Simulation summary

Na2PtH6 (Fm-3m), temperature: 300, doping: 20
functional: a constant relaxation time in r²SCAN with spin-orbit coupling
Seebeck coefficient at 300 K and an electron concentration of 10²⁰ cm⁻³ in the constant relaxation time approximation: -113 μV/K
p-type Seebeck coefficient S (CRTA, p = 10²⁰ cm⁻³, T = 300 K): 290 μV/K

Si5H3Cl (P3), temperature: 300, doping: 20
functional: a constant relaxation time in r²SCAN
Seebeck coefficient at 300 K and an electron concentration of 10²⁰ cm⁻³ in the constant relaxation time approximation: -212 μV/K
p-type Seebeck coefficient S (CRTA, p = 10²⁰ cm⁻³, T = 300 K): 165 μV/K

K3Cu3P2 (R-3m), temperature: 300, doping: 20
functional: a constant relaxation time in r²SCAN
Seebeck coefficient at 300 K and an electron concentration of 10²⁰ cm⁻³ in the constant relaxation time approximation: -144 μV/K
p-type Seebeck coefficient S (CRTA, p = 10²⁰ cm⁻³, T = 300 K): 234 μV/K